First-principles data

Crystal	Space group	Functional	Magnon bandwidth [meV]
Y2Ni9Ga	Cmmm	r²SCAN	248